Computed values

Task: estimate the DFT-HSE06 result for zinc arsenide [I-42d].
Answer: net magnetic moment per f.u. 0.00 μB

Q: What does DFT (LDA) give for Cr2Se3S [Cm]?
A: The total spin moment is 0.00 μB per formula unit.

Q: What does DFT-r2SCAN give for LaB3O6 [C2/c]?
A: The magnetic moment is 0.00 μB/formula unit.

Task: estimate the DFT-r2SCAN result for BaSrCrMoO6 [F-43m].
Answer: magnetic moment 2.0 μB per formula unit

Task: estimate the r²SCAN+U result for the lithium manganese plutonium oxide LiMnPuO6 [P-31c].
Answer: net moment 4.00 μB/formula unit

Task: estimate the DFT-HSE06 result for MnNiS2O8 [P-3m1] (remark: another spin order may be lower).
Answer: magnetic moment per formula unit 7.00 μB

Task: estimate the DFT-r2SCAN result for Cr3NiP4 [Pm].
Answer: magnetic moment per formula unit 0.00 μB

Q: What does DFT-r2SCAN give for thorium(IV) phosphide [I-43d]?
A: The net magnetisation is 0.00 μB per formula unit.